{"formula": "FeCu4ZnAl2", "sg": "P4/mmm", "xc": "DFT-r2SCAN", "bandwidth of hyperbolic dispersion [eV]": 0.00, "average interband dielectric loss factor ε″ over the 800–2500 nm band": 20}